Calculated properties

MgTa2Ru5B2 [No. 127] was studied in r²SCAN, where its Fermi-level DOS projected onto Ta 5d orbitals (per eV per Ta atom) equals 0.50, its Fermi-level DOS projected onto Ru 4d orbitals (per eV per Ru atom) equals 0.68 and its Fermi-level DOS projected onto B 2p orbitals (per eV per B atom) equals 0.088.
Within r²SCAN, Ni8Ga2Si [C2/m] is found to have a Fermi-level DOS projected onto Ni 3d orbitals (per eV per Ni atom) of 0.91, a Fermi-level DOS projected onto Ga 4s orbitals (per eV per Ga atom) of 0.059, a Fermi-level DOS projected onto Ga 4p orbitals (per eV per Ga atom) of 0.26 and a Fermi-level DOS projected onto Si 3p orbitals (per eV per Si atom) of 0.28.
CaPtAu2 [P4/mmm] was studied in r²SCAN, where its Fermi-level DOS projected onto Ca 3d orbitals (per eV per Ca atom) equals 0.097, its Fermi-level DOS projected onto Pt 5d orbitals (per eV per Pt atom) equals 0.071 and its Fermi-level DOS projected onto Au 5d orbitals (per eV per Au atom) equals 0.039.
Ti3IrTe6 [No. 148] was studied in r²SCAN, where its Fermi-level DOS projected onto Ir 5d orbitals (per eV per Ir atom) equals 0.63, its Fermi-level DOS projected onto Ti 3d orbitals (per eV per Ti atom) equals 1.10, its Fermi-level DOS projected onto Te 5s orbitals (per eV per Te atom) equals 0.019 and its Fermi-level DOS projected onto Te 5p orbitals (per eV per Te atom) equals 0.17.
SrNiN [No. 62] was studied in r²SCAN, where its Fermi-level DOS projected onto Sr 4d orbitals (per eV per Sr atom) equals 0.018, its Fermi-level DOS projected onto Ni 3d orbitals (per eV per Ni atom) equals 0.11 and its Fermi-level DOS projected onto N 2p orbitals (per eV per N atom) equals 0.061.
Within r²SCAN, Nb5Rh6Sn [Cmmm] is found to have a Fermi-level DOS projected onto Nb 4d orbitals (per eV per Nb atom) of 1.11, a Fermi-level DOS projected onto Rh 4d orbitals (per eV per Rh atom) of 0.44, a Fermi-level DOS projected onto Sn 5s orbitals (per eV per Sn atom) of 0.044 and a Fermi-level DOS projected onto Sn 5p orbitals (per eV per Sn atom) of 0.22.
Within r²SCAN, FeCo6Rh [No. 38] is found to have a Fermi-level DOS projected onto Fe 3d orbitals (per eV per Fe atom) of 0.43, a Fermi-level DOS projected onto Co 3d orbitals (per eV per Co atom) of 0.52 and a Fermi-level DOS projected onto Rh 4d orbitals (per eV per Rh atom) of 0.45.
La4RuAl [No. 15] was studied in r²SCAN, where its Fermi-level DOS projected onto La 5d orbitals (per eV per La atom) equals 1.12, its Fermi-level DOS projected onto La 4f orbitals (per eV per La atom) equals 0.11, its Fermi-level DOS projected onto Ru 4d orbitals (per eV per Ru atom) equals 0.46 and its Fermi-level DOS projected onto Al 3p orbitals (per eV per Al atom) equals 0.49.
La2PdAg [Amm2] was studied in r²SCAN, where its Fermi-level DOS projected onto La 5d orbitals (per eV per La atom) equals 1.35, its Fermi-level DOS projected onto La 4f orbitals (per eV per La atom) equals 0.13, its Fermi-level DOS projected onto Pd 4d orbitals (per eV per Pd atom) equals 0.13 and its Fermi-level DOS projected onto Ag 4d orbitals (per eV per Ag atom) equals 0.058.
Within r²SCAN, PtAu14Sn [Amm2] is found to have a Fermi-level DOS projected onto Pt 5d orbitals (per eV per Pt atom) of 0.50, a Fermi-level DOS projected onto Au 5d orbitals (per eV per Au atom) of 0.11, a Fermi-level DOS projected onto Sn 5s orbitals (per eV per Sn atom) of 0.10 and a Fermi-level DOS projected onto Sn 5p orbitals (per eV per Sn atom) of 0.59.
Ca3Au4Ga4 [No. 71] was studied in r²SCAN, where its Fermi-level DOS projected onto Ca 3d orbitals (per eV per Ca atom) equals 0.37, its Fermi-level DOS projected onto Au 5d orbitals (per eV per Au atom) equals 0.096, its Fermi-level DOS projected onto Ga 4s orbitals (per eV per Ga atom) equals 0.042 and its Fermi-level DOS projected onto Ga 4p orbitals (per eV per Ga atom) equals 0.60.
Mg3Co2Ga7 [C2/c] was studied in r²SCAN, where its Fermi-level DOS projected onto Co 3d orbitals (per eV per Co atom) equals 0.93, its Fermi-level DOS projected onto Ga 4s orbitals (per eV per Ga atom) equals 0.055 and its Fermi-level DOS projected onto Ga 4p orbitals (per eV per Ga atom) equals 0.30.
Ni3Zn7 [No. 12] was studied in r²SCAN, where its Fermi-level DOS projected onto Ni 3d orbitals (per eV per Ni atom) equals 0.55 and its Fermi-level DOS projected onto Zn 3d orbitals (per eV per Zn atom) equals 0.009.
Within r²SCAN, Hf2AuAl [No. 38] is found to have a Fermi-level DOS projected onto Hf 5d orbitals (per eV per Hf atom) of 1.19, a Fermi-level DOS projected onto Au 5d orbitals (per eV per Au atom) of 0.15 and a Fermi-level DOS projected onto Al 3p orbitals (per eV per Al atom) of 0.27.
Within r²SCAN, Y4Ag3Al [P4/mmm] is found to have a Fermi-level DOS projected onto Y 4d orbitals (per eV per Y atom) of 0.87, a Fermi-level DOS projected onto Ag 4d orbitals (per eV per Ag atom) of 0.072 and a Fermi-level DOS projected onto Al 3p orbitals (per eV per Al atom) of 0.38.
Within r²SCAN, SrLaIn4 [F-43m] is found to have a Fermi-level DOS projected onto Sr 4d orbitals (per eV per Sr atom) of 0.54, a Fermi-level DOS projected onto La 5d orbitals (per eV per La atom) of 1.10, a Fermi-level DOS projected onto La 4f orbitals (per eV per La atom) of 0.10, a Fermi-level DOS projected onto In 5s orbitals (per eV per In atom) of 0.049 and a Fermi-level DOS projected onto In 5p orbitals (per eV per In atom) of 0.36.
Within r²SCAN, ordered RuGa0.5Al0.5 [No. 123] is found to have a Fermi-level DOS projected onto Ru 4d orbitals (per eV per Ru atom) of 1.41, a Fermi-level DOS projected onto Ga 4s orbitals (per eV per Ga atom) of 0.010, a Fermi-level DOS projected onto Ga 4p orbitals (per eV per Ga atom) of 0.14 and a Fermi-level DOS projected onto Al 3p orbitals (per eV per Al atom) of 0.13.
Within r²SCAN, La3YAu2 [Pmc21] is found to have a Fermi-level DOS projected onto La 5d orbitals (per eV per La atom) of 0.87, a Fermi-level DOS projected onto La 4f orbitals (per eV per La atom) of 0.12, a Fermi-level DOS projected onto Y 4d orbitals (per eV per Y atom) of 0.88 and a Fermi-level DOS projected onto Au 5d orbitals (per eV per Au atom) of 0.072.
Within r²SCAN, Y3IrSn [No. 63] is found to have a Fermi-level DOS projected onto Y 4d orbitals (per eV per Y atom) of 0.87, a Fermi-level DOS projected onto Ir 5d orbitals (per eV per Ir atom) of 0.30, a Fermi-level DOS projected onto Sn 5s orbitals (per eV per Sn atom) of 0.030 and a Fermi-level DOS projected onto Sn 5p orbitals (per eV per Sn atom) of 0.45.
Within r²SCAN, Hf4FeGa3 [No. 25] is found to have a Fermi-level DOS projected onto Hf 5d orbitals (per eV per Hf atom) of 0.76, a Fermi-level DOS projected onto Fe 3d orbitals (per eV per Fe atom) of 0.89, a Fermi-level DOS projected onto Ga 4s orbitals (per eV per Ga atom) of 0.008 and a Fermi-level DOS projected onto Ga 4p orbitals (per eV per Ga atom) of 0.22.
Within r2SCAN+U, Ni3O2(BO3) [No. 55] is found to have a Fermi-level DOS projected onto Ni 3d orbitals (per eV per Ni atom) of 0.13, a Fermi-level DOS projected onto B 2p orbitals (per eV per B atom) of 0.006 and a Fermi-level DOS projected onto O 2p orbitals (per eV per O atom) of 0.15.
LaNiN3 [No. 65] was studied in r²SCAN, where its Fermi-level DOS projected onto La 5d orbitals (per eV per La atom) equals 0.052, its Fermi-level DOS projected onto La 4f orbitals (per eV per La atom) equals 0.020, its Fermi-level DOS projected onto Ni 3d orbitals (per eV per Ni atom) equals 0.17 and its Fermi-level DOS projected onto N 2p orbitals (per eV per N atom) equals 0.10.
Cu5Al2Si [No. 139] was studied in r²SCAN, where its Fermi-level DOS projected onto Cu 3d orbitals (per eV per Cu atom) equals 0.097, its Fermi-level DOS projected onto Al 3p orbitals (per eV per Al atom) equals 0.26 and its Fermi-level DOS projected onto Si 3p orbitals (per eV per Si atom) equals 0.39.
Within r2SCAN+rVV10, AuAlSe2 [P21/m] is found to have a Fermi-level DOS projected onto Au 5d orbitals (per eV per Au atom) of 0.064, a Fermi-level DOS projected onto Al 3p orbitals (per eV per Al atom) of 0.007 and a Fermi-level DOS projected onto Se 4p orbitals (per eV per Se atom) of 0.061.
MnP-type NiGe was studied in r²SCAN, where its Fermi-level DOS projected onto Ni 3d orbitals (per eV per Ni atom) equals 0.31, its Fermi-level DOS projected onto Ge 4s orbitals (per eV per Ge atom) equals 0.055 and its Fermi-level DOS projected onto Ge 4p orbitals (per eV per Ge atom) equals 0.19.
TaS5 [P21/m] was studied in r2SCAN+rVV10, where its Fermi-level DOS projected onto Ta 5d orbitals (per eV per Ta atom) equals 0.63 and its Fermi-level DOS projected onto S 3p orbitals (per eV per S atom) equals 0.18.
Ca2NiGe3 [No. 69] was studied in r²SCAN, where its Fermi-level DOS projected onto Ca 3d orbitals (per eV per Ca atom) equals 0.27, its Fermi-level DOS projected onto Ni 3d orbitals (per eV per Ni atom) equals 0.58, its Fermi-level DOS projected onto Ge 4s orbitals (per eV per Ge atom) equals 0.009 and its Fermi-level DOS projected onto Ge 4p orbitals (per eV per Ge atom) equals 0.35.
CaLa6Mg5 [No. 65] was studied in r²SCAN, where its Fermi-level DOS projected onto Ca 3d orbitals (per eV per Ca atom) equals 0.48, its Fermi-level DOS projected onto La 5d orbitals (per eV per La atom) equals 1.50 and its Fermi-level DOS projected onto La 4f orbitals (per eV per La atom) equals 0.12.
CaY4Al5 [No. 123] was studied in r²SCAN, where its Fermi-level DOS projected onto Ca 3d orbitals (per eV per Ca atom) equals 0.39, its Fermi-level DOS projected onto Y 4d orbitals (per eV per Y atom) equals 0.54 and its Fermi-level DOS projected onto Al 3p orbitals (per eV per Al atom) equals 0.20.
Within r²SCAN, Ti3PtC [No. 74] is found to have a Fermi-level DOS projected onto Ti 3d orbitals (per eV per Ti atom) of 0.45, a Fermi-level DOS projected onto Pt 5d orbitals (per eV per Pt atom) of 0.10 and a Fermi-level DOS projected onto C 2p orbitals (per eV per C atom) of 0.043.
Sr2Au17 [No. 166] was studied in r²SCAN, where its Fermi-level DOS projected onto Sr 4d orbitals (per eV per Sr atom) equals 0.20 and its Fermi-level DOS projected onto Au 5d orbitals (per eV per Au atom) equals 0.060.
CaNiIn4 [No. 63] was studied in r²SCAN, where its Fermi-level DOS projected onto Ca 3d orbitals (per eV per Ca atom) equals 0.27, its Fermi-level DOS projected onto Ni 3d orbitals (per eV per Ni atom) equals 0.37, its Fermi-level DOS projected onto In 5s orbitals (per eV per In atom) equals 0.063 and its Fermi-level DOS projected onto In 5p orbitals (per eV per In atom) equals 0.26.